We ran MACE-MPA-0 (machine-learned potential) on AgS₂Sb in R3m and found that its cell volume V (hexagonal axes, 12 atoms) is 318.6 Å³ and its volume per atom is 26.55 Å³.
When FePdS₂ in P6̄m2 is calculated with r2SCAN meta-GGA (remark: doubtful), the volume of the conventional unit cell is 63.97 Å³ and the number of formula units Z is 1.
We ran DFT (PBEsol) on AsIn₃PSb in C2 and found that its volume of the conventional unit cell (12 atoms) is 351.3 Å³.
We ran PW91 on rock-salt GeS in Fm3̄m and found that its unit-cell volume (8 atoms) is 161.1 Å³.
When monoclinic Cl₃Cr is calculated with r²SCAN+D4, the cell volume V is 360.0 Å³, the number of formula units Z is 4 and the volume per atom is 22.50 Å³.
We ran DFT-LDA on Cl₃In₂K in Immm and found that its unit-cell volume (12 atoms) is 349.9 Å³ and its volume per atom is 29.16 Å³.
We ran PBE+U on Ba₄CaO₁₅V₅ in P4/m and found that its volume of the unit cell is 314.2 Å³ and its number of formula units Z is 1.
We ran DFT (PBE) on Na₂O₆TiW in R3 and found that its volume of the unit cell (hexagonal axes) is 349.5 Å³ and its number of atoms in the cell is 30.
When B₃GaN₂P₂ in Pmm2 is calculated with rVV10, the unit cell volume (8 atoms) is 111.8 Å³ and the volume per atom is 13.97 Å³.
When Ge₄Si₃Sn in Pmm2 is calculated with DFT (PBE), the unit cell volume is 190.7 Å³ and the number of formula units Z is 1.
When CuSn₂ in I4/mcm is calculated with PET-OMat-S (machine-learned potential), the cell volume V (12 atoms) is 254.3 Å³ and the volume per atom is 21.19 Å³.
When CHfMo in P3m1 is calculated with DFT (PBE), the cell volume V (3 atoms) is 42.71 Å³.
When Ba2SnTe3 in C2/c is calculated with HSEsol, the unit cell volume is 941.0 Å³ and the number of formula units Z is 4.
We ran r2SCAN meta-GGA on Pr₂(HPO₃)₃·H₂O in P2₁/c and found that its unit cell volume is 967.2 Å³ and its number of formula units Z is 4.
When beta-cristobalite O₂Si in I4̄2d is calculated with DFT (PBEsol), the volume of the unit cell (Z = 4) is 182.0 Å³.
We ran DFT-LDA on Al₃GaP₃Sb in R3m and found that its conventional cell volume (hexagonal axes) is 525.8 Å³ and its number of formula units Z is 3.